Simulation summary

| Compound | Space group | Method | E_surf [J m⁻²] | Work function [eV] |
|---|---|---|---|---|
| ScZr2N3 | Immm | r2SCAN+rVV10, for its lowest face | 1.83 | 2.07 |